At the HSE06+TS (on r2SCAN+D4's structures) level, BiCu2S4Sb (#31) (scheme: MBD-FI, parts: layers) shows an interlayer binding energy at the HSE06+TS level of 56.4 meV/Å².